According to r²SCAN, ThIrSi (P63/mmc) has a density of 12.02 g/cm³, a cohesive energy of 6.99 eV/atom and a states at Fermi level of 0.884 per eV per atom.